Computed values

When cubic Ca3AuO [Pm-3m] is calculated with r²SCAN, the states at the Fermi level is 0.36 per eV per atom.